At the r²SCAN level, ThRu3C (Pm-3m) shows a shear modulus of elasticity of 111 GPa, an elastic modulus (E) of 288 GPa, a Poisson's ratio of 0.30, a mass per unit volume of 12.2 g/cc, a bulk modulus of 236 GPa and a universal elastic anisotropy index of 0.08.
According to r²SCAN, NaLaRu4As4 (Cmmm, No. 65) has a shear modulus of elasticity of 44 GPa and an elastic modulus (E) of 113 GPa.
According to r²SCAN, Ag3CuS2 (I41/a, No. 88) has a shear modulus of elasticity of 10 GPa and an elastic modulus (E) of 28 GPa.
According to r2SCAN+rVV10, Sr6Pd2Cu (C2/m) has a shear modulus of elasticity of 8.3 GPa, an elastic modulus (E) of 21.7 GPa, a Poisson's ratio of 0.31, a mass per unit volume of 3.80 g/cc, a bulk modulus of 18.3 GPa and a universal elastic anisotropy index of 0.28.
At the r2SCAN+rVV10 level, MgAl3(NO2)F12 (R-3m, No. 166) shows a shear modulus of elasticity of 47 GPa and an elastic modulus (E) of 115 GPa.
At the r²SCAN level, CaZnGeO4 (Cmcm, No. 63) shows a shear modulus of elasticity of 41.0 GPa, an elastic modulus (E) of 110 GPa, a Poisson's ratio of 0.35, a mass per unit volume of 4.49 g/cc, a bulk modulus of 118 GPa and a universal elastic anisotropy index of 2.5.
At the r2SCAN+U level, SrLaMnSbO6 (Pc, No. 7) shows a shear modulus of elasticity of 64 GPa and an elastic modulus (E) of 167 GPa.
According to r²SCAN, CaPt4Ga6 (P-6m2, No. 187) has a shear modulus of elasticity of 31.8 GPa, an elastic modulus (E) of 88.4 GPa, a Poisson's ratio of 0.39, a mass per unit volume of 11 g/cc, a bulk modulus of 136 GPa and a universal elastic anisotropy index of 0.55.
At the r2SCAN+rVV10 level, Cd31CmPTe23S8 (Cm, No. 8) shows a shear modulus of elasticity of 14 GPa and an elastic modulus (E) of 37 GPa.
According to r²SCAN, AgTeF6 (P-31c, No. 163) has a shear modulus of elasticity of 7.4 GPa, an elastic modulus (E) of 15.9 GPa, a Poisson's ratio of 0.07, a mass per unit volume of 4.02 g/cc, a bulk modulus of 4.7 GPa and a universal elastic anisotropy index of 3.9.
At the r²SCAN level, BiInV2O8 (P-3m1, No. 164) shows a shear modulus of elasticity of 27.9 GPa, an elastic modulus (E) of 77.0 GPa, a Poisson's ratio of 0.38, a mass per unit volume of 5.08 g/cc, a bulk modulus of 105 GPa and a universal elastic anisotropy index of 0.87.
According to r²SCAN, ZnPtO3 (R-3) has a shear modulus of elasticity of 41.4 GPa, an elastic modulus (E) of 116 GPa, a Poisson's ratio of 0.39, a mass per unit volume of 9.44 g/cc, a bulk modulus of 176 GPa and a universal elastic anisotropy index of 4.8.
At the r²SCAN level, DyTiO3Cl (C2/m) shows a shear modulus of elasticity of 44.4 GPa, an elastic modulus (E) of 117 GPa, a Poisson's ratio of 0.31, a mass per unit volume of 5.47 g/cc, a bulk modulus of 99.4 GPa and a universal elastic anisotropy index of 0.59.
According to r2SCAN+U, MgZnV2O6 (Cm) has a shear modulus of elasticity of 34.8 GPa, an elastic modulus (E) of 93.6 GPa, a Poisson's ratio of 0.35, a mass per unit volume of 3.64 g/cc, a bulk modulus of 93.1 GPa and a universal elastic anisotropy index of 2.4.
At the r2SCAN+U level, inverse trirutile V2WO6 shows a shear modulus of elasticity of 99.7 GPa and an elastic modulus (E) of 261 GPa.
According to r²SCAN, Sr2PdRhO6 (C2/m, No. 12) has a shear modulus of elasticity of 55.8 GPa, an elastic modulus (E) of 150 GPa, a Poisson's ratio of 0.35, a mass per unit volume of 6.49 g/cc, a bulk modulus of 161 GPa and a universal elastic anisotropy index of 0.92.